{"formula": "Lu3SbO3", "sg": "C2/m", "xc": "GGA-PBEsol", "unit cell volume [Å³]": 475.0, "number of atoms in the cell": 28}
{"formula": "TaV₂In", "sg": "P6₃/mmc, No. 194", "xc": "r2SCAN meta-GGA", "volume of the conventional unit cell [Å³]": 142.1, "number of formula units Z": 2, "volume per atom [Å³]": 17.76}
{"formula": "Al₂Si₃O₈(OH)₂·H₂O", "sg": "P1, No. 1", "xc": "r²SCAN+rVV10", "unit-cell volume [Å³]": 197.6, "number of atoms in the cell": 20, "volume per atom [Å³]": 9.880}
{"formula": "YGaCO", "sg": "P6₃mc, No. 186", "xc": "MS-B86bl", "unit-cell volume [Å³]": 110.7, "number of formula units Z": 2}
{"formula": "Ba₂HgP₂", "sg": "Cmc2₁, No. 36", "xc": "PET-OMAD-S (machine-learned potential)", "unit cell volume (20 atoms) [Å³]": 592.8, "volume per atom [Å³]": 29.64}
{"formula": "MnP-type PdGe", "sg": "Pnma", "xc": "SevenNet-l3i5 (machine-learned potential)", "conventional cell volume (Z = 4) [Å³]": 133.7}
{"formula": "orpiment (As₂S₃)", "xc": "r²SCAN+rVV10", "conventional cell volume [Å³]": 472.2, "number of formula units Z": 4}
{"formula": "Cu₂Ag₃", "sg": "C2/m, No. 12", "xc": "MACE-MPA-0 (machine-learned potential)", "unit-cell volume (10 atoms) [Å³]": 157.3}
{"formula": "Cs2Ag2ThS4", "sg": "C2/m", "xc": "PET-OMat-S (machine-learned potential)", "volume of the conventional unit cell [Å³]": 516.5, "number of formula units Z": 2}
{"formula": "ordered PbZnS₀.₅Se₁.₅", "sg": "P3m1, No. 156", "xc": "r2SCAN meta-GGA", "conventional cell volume [Å³]": 230.3, "number of atoms in the cell": 8, "volume per atom [Å³]": 28.79}
{"formula": "Hf4Hg2CN2", "sg": "P-3m1", "xc": "r²SCAN+rVV10", "unit cell volume [Å³]": 134.1, "number of atoms in the cell": 9, "volume per atom [Å³]": 14.90}
{"formula": "Rb₅Li₄CuMg₂Zn₃TeS₉", "sg": "Imm2, No. 44", "xc": "r²SCAN+rVV10", "unit-cell volume (Z = 2) [Å³]": 1122}